1. tetragonal LaPtP in I41md: PET-MAD-S 1.6 (machine-learned potential) unit cell volume (Z = 4) 254.4 Å³